Compound; Symmetry; Theory; Result
Sb2Ga2PAs3; Pmm2, #25; PBEsol+D3(BJ); "unit cell volume 204.3 Å³; number of formula units Z 1; volume per atom 25.53 Å³"
Zn2GaPN4; Pmn21, #31; PBEsol; unit cell volume (16 atoms) 169.1 Å³
Pd3Cd7; Im-3m, #229; r²SCAN; "unit cell volume (Z = 4) 839.5 Å³; volume per atom 20.99 Å³"
ScCu4Zn8; I4/mmm; r²SCAN; unit cell volume (Z = 2) 359.1 Å³
CaMgS2; R-3m, #166; mBEEF; "unit cell volume (hexagonal axes) 245.5 Å³; number of atoms in the cell 12; volume per atom 20.46 Å³"
LaYCN2O2; P3m1, #156; mBEEF; "unit cell volume 107.1 Å³; number of atoms in the cell 7"
marcasite RuP2; -; r²SCAN; "unit cell volume 87.46 Å³; number of formula units Z 2; volume per atom 14.58 Å³"
LiCeSn; P63mc, #186; r²SCAN; "unit cell volume (Z = 2) 158.2 Å³; volume per atom 26.37 Å³"
LiPbVCl6; P312, #149; r²SCAN+U; "unit cell volume 221.1 Å³; number of formula units Z 1"
ZrCd; P4/nmm, #129; PET-OMAD-S (machine-learned potential); "unit cell volume 84.13 Å³; number of atoms in the cell 4"
TiTa2Pd5Ni4; I4/mmm; PBE; "unit cell volume 336.2 Å³; number of atoms in the cell 24"
KLaHf2O6; Pmm2, #25; MACE-MPA-0 (machine-learned potential); unit cell volume (10 atoms) 141.2 Å³